First-principles data

AgCoSrGe (P4/nmm, no. 129)
functional: r2SCAN with spin–orbit coupling
magnetic anisotropy constant: 0.34 MJ/m³
magnetic anisotropy energy: 0.18 meV per magnetic atom

GaCo<sub>8</sub>Sc<sub>3</sub> (R3m, no. 160)
functional: r2SCAN with spin–orbit coupling
magnetic anisotropy constant: 0.35 MJ/m³
magnetic anisotropy energy: 0.043 meV per magnetic atom
magnetic anisotropy field: 1.1 T
magnetic hardness parameter: 0.83
bound on the energy product: 126 kJ/m³
spin magnetisation: 0.79 T

Zr2Co3Zn (R-3m)
functional: r2SCAN with spin–orbit coupling
magnetic anisotropy constant: -1.69 MJ/m³
magnetic anisotropy energy: -0.31 meV per magnetic atom
spin magnetisation: 0.49 T

Co<sub>2</sub>CaGeP (I4mm, no. 107)
functional: r2SCAN with spin–orbit coupling
magnetic anisotropy constant: 0.16 MJ/m³
magnetic anisotropy energy: 0.038 meV per magnetic atom